First-principles data

When AsOF (space group Cc) (at p = 2 GPa) is calculated with HSE06+BSE, the binding energy of the lowest direct exciton is 0.884 eV, the energy of the lowest bright exciton is 4.605 eV and the refractive index at 589 nm with excitons is 1.974. We ran r²SCAN on Zr2WCo3 (space group R-3m) and found that its volume is 15 Å³ per atom. When YAgNiGe2 (space group I-4m2) is calculated with PBEsol, the formation energy is -0.5 eV per atom. In the lab, Ca3N2 (α, anti-bixbyite, Ia-3) shows a band gap of 1.55 eV. When calcium nitride (space group P-1) is calculated with HSE06, the calculated least direct gap is 1.16 eV. We ran r²SCAN on the (010) phosphorus oxynitride surface (space group Cc) and found that its surface energy is 1.2 J/m². We ran SevenNet-l3i5 (machine-learned potential) on Ti6ZrMoC4 (space group R3m) (remark: without LO-TO splitting) and found that its highest zone-center phonon frequency is 683 cm⁻¹. We ran r2SCAN+rVV10 on the TiC(100)/In4Sn3O12(01-1) interface (remark: this method failed a lab check: work of separation) and found that its work of separation is 1.54 J/m². We ran r2SCAN+U on Sr3FeTiO7 (space group I4mm) and found that its width of hyperbolic range is 0.52 eV and its mean interband ε2 from 800 to 2500 nm is 1.1.